DFT results

[PET-MAD-S 1.6 (machine-learned potential)] monoclinic calcium peroxide (space group C2/c): unit cell volume = 148.0 Å³, number of atoms in the cell = 12
[PBEsol] trigonal As2 Ca1 Lu1 Ni2 (space group P-3m1): unit cell volume = 106.9 Å³, number of formula units Z = 1
[r2SCAN+U+rVV10] orthorhombic Ba2 Cu1 F6 (space group Cmce): unit cell volume = 533.2 Å³, number of atoms in the cell = 36, volume per atom = 14.81 Å³
[PBEsol] LiInSe2 (space group Pna21): unit cell volume = 414.8 Å³, number of formula units Z = 4, volume per atom = 25.93 Å³
[r2SCAN] monoclinic Au8 Ti1 Zn2 (space group C2/m): unit cell volume = 367.2 Å³, number of atoms in the cell = 22
[r2SCAN+rVV10] orthorhombic Cs2 Pb1 Sn1 (space group Pmmn): unit cell volume = 770.1 Å³, number of atoms in the cell = 16
[r2SCAN+rVV10] Tm6Cu2Al (space group Immm): unit cell volume (36 atoms) = 858.6 Å³
[PBEsol] monoclinic Cd1 Hg1 Se3 Te1 Zn2 (space group Pm): unit cell volume = 426.8 Å³, number of formula units Z = 2
[r2SCAN] hexagonal barium sulfide (space group P6_3/mmc): unit cell volume = 134.1 Å³, number of atoms in the cell = 4, volume per atom = 33.53 Å³
[PBEsol] tetragonal Fe1 Pt2 W1 (space group I4/mmm): unit cell volume = 112.3 Å³, number of atoms in the cell = 8, volume per atom = 14.04 Å³
[SCAN] cubic mercury telluride (space group F-43m): unit cell volume (Z = 4) = 273.3 Å³
[PBE+D3] indium arsenide: unit cell volume (8 atoms) = 233.0 Å³
[r2SCAN] tetragonal indium nitride (space group P4_2/mnm): unit cell volume = 130.4 Å³, number of formula units Z = 4
[vdW-DF-cx] orthorhombic Cd3 Se4 Zn1 (space group Amm2): unit cell volume = 460.8 Å³, number of formula units Z = 2, volume per atom = 28.80 Å³
[PBEsol] orthorhombic Ca1 Pb2 Se1 Te2 (space group Immm): unit cell volume (12 atoms) = 374.2 Å³, volume per atom = 31.19 Å³
[r2SCAN] Th2NAsO (space group P3m1): unit cell volume = 99.72 Å³, number of atoms in the cell = 5, volume per atom = 19.95 Å³